Computed values

Within PBEsol, YScN2 [C2/m] is found to have a conventional cell volume of 306.6 Å³ and a number of atoms in the cell of 24.
B19 WIr [Pmma] was studied in r2SCAN, where its conventional cell volume (4 atoms) equals 59.48 Å³.
Within PBE+D3(BJ), TiPtTe4 [P2/m] is found to have a conventional cell volume of 152.7 Å³ and a number of atoms in the cell of 6.
RhP3H6 [R-3c] was studied in r2SCAN, where its conventional cell volume (hexagonal axes) equals 595.8 Å³ and its number of formula units Z equals 6.
Within r2SCAN, Y5Si3N9 [Cmce] is found to have a conventional cell volume (Z = 8) of 1718 Å³ and a volume per atom of 12.63 Å³.
MnAu5 [C2/m] was studied in PBEsol, where its conventional cell volume equals 198.8 Å³ and its number of formula units Z equals 2.
Within PBEsol, Ni2Cu5 [C2/c] is found to have a conventional cell volume (28 atoms) of 310.9 Å³.
Within r2SCAN+rVV10, MgIn3N4 [P-43m] is found to have a conventional cell volume of 119.0 Å³ and a number of formula units Z of 1.
Within r2SCAN, W3Pb [P21/m] is found to have a conventional cell volume (80 atoms) of 1563 Å³ and a volume per atom of 19.54 Å³.
Within r2SCAN, ScZnPO [P4/nmm] is found to have a conventional cell volume of 117.7 Å³ and a number of atoms in the cell of 8.
KNaEuNbO5 [P4/nmm] was studied in MACE-MPA-0+D3(BJ) (machine-learned potential), where its conventional cell volume (18 atoms) equals 270.6 Å³.
Within mBEEF, HfAuAl [Amm2] is found to have a conventional cell volume of 105.1 Å³ and a number of atoms in the cell of 6.
HfZrPt12In2 [I4/mmm] was studied in rMS-RPBEl, where its conventional cell volume equals 509.9 Å³ and its number of atoms in the cell equals 32.
Fe3CoCu2 [Pmma] was studied in r2SCAN, where its conventional cell volume (Z = 2) equals 138.7 Å³ and its volume per atom equals 11.56 Å³.
Cs3Ni2ZnF9 [P63/mmc] was studied in PBE+U, where its conventional cell volume (Z = 2) equals 483.9 Å³.
ordered ScGa0.5Al1.5 [R-3m] was studied in HSE03, where its conventional cell volume (hexagonal axes, 18 atoms) equals 321.4 Å³.
IrPb [P6/mmm] was studied in PBEsol, where its conventional cell volume (6 atoms) equals 126.6 Å³.
Within PBEsol, otavite (CdCO3) [R-3c] is found to have a conventional cell volume (hexagonal axes, 30 atoms) of 344.7 Å³.
Within r2SCAN, CaBe2N2 [P-3m1] is found to have a conventional cell volume (5 atoms) of 45.55 Å³ and a volume per atom of 9.110 Å³.
Within PBEsol, V2Nb2CN [P3m1] is found to have a conventional cell volume (6 atoms) of 72.51 Å³ and a volume per atom of 12.09 Å³.
Within PET-OMAD-S (machine-learned potential), TiTa2VC4 [R3m] is found to have a conventional cell volume (hexagonal axes) of 243.3 Å³, a number of formula units Z of 3 and a volume per atom of 10.14 Å³.
Hf3Ga5 [Pmmm] was studied in LDA, where its conventional cell volume (8 atoms) equals 133.5 Å³.
Ta4Rh13Pt3 [P4/mmm] was studied in r2SCAN, where its conventional cell volume equals 581.2 Å³ and its number of atoms in the cell equals 40.
Within r2SCAN, Ba2Pd2Al [Fdd2] is found to have a conventional cell volume (40 atoms) of 1093 Å³.